Compound	Symmetry	Case	Theory	Remark	Result	experiment
ordered Hg0.5Zn0.5S	Pmc2_1	-	hybrid DFT (HSE06)	-	computed band gap 1.60 eV	-
RaLaFe2O5	Pmm2	-	DFT (r2SCAN)	-	average volume per atom 13.9 Å³ per atom	-
NaInI4O12 bilayer	-	-	r²SCAN+rVV10	this method failed a lab check: normal stiffness	interlayer normal stiffness 97.2 GPa/nm	-
2H-tungsten(IV) selenide	-	V_Se-H_i pair	hybrid DFT (HSE06)	-	pairing energy for Fermi energy at the valence band edge (positive = bound) 1.02 eV; pairing energy for Fermi energy at mid-gap (positive = bound) 1.34 eV; pairing energy for Fermi energy at the conduction band edge (positive = bound) 1.91 eV; pairing energy for neutral defects (positive = bound) 1.79 eV	-
NiPdSi2	Pmc21	-	DFT (r2SCAN)	-	enthalpy of formation -0.48 eV/atom	-
Ba(AsF6)F	P-1	-	GW (G0W0@r²SCAN)	-	computed direct band gap 8.96 eV; Z factor at the valence band edge 0.80; quasiparticle residue at the bottom of the conduction band 0.87; bandgap calculated with spin–orbit coupling (SOC) 8.95 eV; computed minimum vertical band gap in the presence of SOC 8.95 eV	-
Ba2MgHfSe5	Cmc2_1	(100) facet, Ba2MgHfSe5-terminated, with Ba2MgHfSe5 beneath	r²SCAN+rVV10	-	vertical relaxation of surface barium (negative towards the centre of the slab) -0.04 Å; vertical relaxation of surface hafnium (negative towards the centre of the slab) -0.82 Å; vertical relaxation of surface magnesium (negative towards the centre of the slab) -0.17 Å	-
CaHfRh	P4/nmm	-	DFT (r2SCAN)	-	absorption cross section per unit volume of a small sphere in water from 400 to 700 nm 19 μm²/μm³; absorption cross section per unit volume of a small sphere in water from 700 to 1350 nm 5.3 μm²/μm³	-
Li4Ga3Si3O12Br	P-43n	-	DFT (r2SCAN)	-	convex hull distance ΔE_hull 0.0 meV/atom; cohesive energy (E_coh) 5.32 eV/atom; calculated density 3.15 g cm⁻³	-
Zn13Sb8As2	C2	-	hybrid DFT (HSE06)	-	computed band gap 0.47 eV	-
ordered GaTe0.5Se0.5	P3m1	isolated sheet, 1-layer	PBEsol+D3(BJ)	-	energy of cleavage 0.50 J m-2	-
Sc3Bi2Se	Fddd	-	DFT (r2SCAN)	-	plasma energy ħω_p 3.05 eV; r.m.s. Fermi speed 4.57 ×10⁵ m/s; resistivity–mean free path product (ρλ) 25.1 ×10⁻¹⁶ Ω m²; smallest principal plasma frequency 2.87 eV; Drude plasma energy (maximum over directions) 3.18 eV; ρλ along the most favorable axis 22.9 ×10⁻¹⁶ Ω m²	-
fcc Ir	Fm-3m	-	PBEsol + spin-orbit coupling	-	logarithmic moment ω_ln of the Eliashberg function 18 meV; α²F(ω)/ω-weighted RMS phonon energy 19 meV; λ⟨ω²⟩ 140 meV²; phonon energy at which the cumulative electron-phonon coupling λ(ω) reaches half its total 18 meV; energy of the highest-frequency phonon mode 24 meV	-
CdGaPS	R3m	Eu_Cd	r²SCAN with HSE06 band edges	-	(+/0) level relative to the valence band maximum 0.55 eV; (+/0) level's depth below the conduction band minimum 1.58 eV	-
Ca2AcPaSb4	P2/m	-	r²SCAN+rVV10	-	convex hull distance ΔE_hull 48 meV/atom; cohesive energy (E_coh) 4.38 eV/atom; calculated density 6.40 g cm⁻³; ΔH_f (incl. SOC) -1.109 eV/atom	-
Cu2MoTe4	I-42m	-	hybrid DFT (HSE06)	-	computed E_g (monolayer) 0.89 eV	-
MnCoAs2	P-3m1	-	DFT (r2SCAN)	-	enthalpy of formation -0.34 eV/atom	-
YAuNi	Imma	-	r²SCAN+rVV10	-	density of electronic states g(E) within roughly 0.2 eV on either side of the Fermi level 0.583 states/eV per atom	-
Mg8Zn2Ga3	Cmmm	-	DFT (r2SCAN)	-	imaginary part of the dielectric constant due to interband transitions at 0.5 eV 136; imaginary part of the dielectric constant due to interband transitions at 0.75 eV 65; imaginary part of the dielectric constant due to interband transitions at 1 eV 41; imaginary part of the dielectric constant due to interband transitions at 1.25 eV 33; imaginary part of the dielectric constant due to interband transitions at 1.5 eV 31; imaginary part of the dielectric constant due to interband transitions at 2 eV 22	-
La3Ag4Zn2	C2/m	-	DFT (r2SCAN)	-	reflectivity at 450 nm 53 %; reflectivity at 550 nm 64 %; reflectivity at 633 nm 73 %; reflectivity at 650 nm 73 %	-
Y2PIBr	P3m1	-	r²SCAN+rVV10	-	bandgap calculated with spin–orbit coupling (SOC) 0.00 eV	-
tetragonal Sr2TiO4(110) with a trigonal HfTe2(0001) overlayer	-	-	r²SCAN+rVV10	this method failed a lab check: work of separation	work of separation W_sep 0.35 J m-2	-
Ti5VZn2	I4/mmm	-	r²SCAN + spin-orbit coupling	-	orbital magnetic moment of vanadium with spins along c -0.024 Bohr magnetons; vanadium orbital moment m_orb for S ∥ a -0.021 Bohr magnetons	-
ε-diiron nitride	-	-	DFT (r2SCAN)	-	bulk modulus B 170 GPa	Fe2N (ζ, Pbcn): bulk modulus 162 GPa